cubic CaIn [#221] | DFT-r2SCAN | ⟨q_Bader⟩(Ca) 1.31 e | ⟨q_Bader⟩(In) -1.31 e
rhombohedral InCrO2 [#166], +0.5% equibiaxial strain in (11-20) | HLE17 | electronic DOS in a window of about ±0.2 eV centered on the Fermi energy 0.077 states/eV per atom | near-E_F spin polarization 17.82 % | maximum local spin moment 3.065 μB
rock-salt MgSe [#225], aluminum replacing magnesium (AlMg) | r²SCAN with HSE06 band edges | unpaired electron count at charge +1 0.00 | unpaired electron count at charge 0 1
orthorhombic MgHf2O5 [#63], hydrogen in an interstitial position (H_{i}) | r²SCAN with HSE06 band edges | (+1/−1) level relative to the valence band maximum 4.19 eV | (+1/−1) level's depth below the conduction band minimum 2.26 eV
trigonal Rb3As2Br9 [#164] | r²SCAN+rVV10 | mean Bader basin volume V_Bader of Rb 29.5 Å3 | mean Bader basin volume V_Bader of As 15.6 Å3 | mean Bader basin volume V_Bader of Br 36.8 Å3
cubic double perovskite Sr2MgTeO6 | DFT-r2SCAN | K/G 1.46 | longitudinal speed of sound 6.78 km/s | transverse sound velocity 4.06 km/s | average sound velocity 4.49 km/s | Debye temperature 577 K | amorphous limit of the lattice thermal conductivity 1.5 W/m·K
monoclinic GdY3S6 [#11] | DFT-r2SCAN | effective valence band density of states (300 K) 2.8e+19 per cm³ | valence-band separation E_v1 − E_v2 within the VBM spin channel 0.35 eV | separation of the valence-band edges of the two spin channels 0.00 eV
Ba6Pd2Ge [Fmmm] | r²SCAN+rVV10 (remark: metallic, and in good metals electrons carry most of the heat) | K/G 2.04 | longitudinal speed of sound 2.40 km/s | transverse sound velocity 1.31 km/s | average sound velocity 1.46 km/s | Debye temperature 126 K | amorphous limit of the lattice thermal conductivity 0.24 W/m·K
rock-salt CaTe [#225], -3.6% equibiaxial strain in (001) | DFT-PBEsol | frequency of the lowest Γ-point optical mode (negative values denote imaginary frequencies) 141.2 cm-1 | lattice thermal conductivity (κ_xx + κ_yy + κ_zz)/3 at 300 K 16.75 W/m·K | lattice thermal conductivity perpendicular to the c axis at 300 K 19.94 W/m·K | phonon thermal conductivity along the c-axis at 300 K 10.39 W/m·K | average κ_L at 300 K (isotopically pure) 17.64 W/m·K
Si2N2O [Cmc21], Al on Si's site next to a vacancy of N | DFT-HSE06 (remark: Al_Si–v_N can rearrange into a lower defect) | spin magnetic moment in the 0 charge state 0 μB | spin magnetic moment in the -1 charge state 1 μB | spin magnetic moment in the -2 charge state 0 μB
Ca2ZnAl2 [C2/m] | DFT-r2SCAN | ρλ figure of merit along the worst transport axis 25.5 ×10⁻¹⁶ Ω m²
Sc4BBr2Cl3 [C2/m] | DFT-r2SCAN | occupation n_3p per Cl atom 5.5 | DOS-weighted average of E − E_F over occupied Cl 3p states -6.03 eV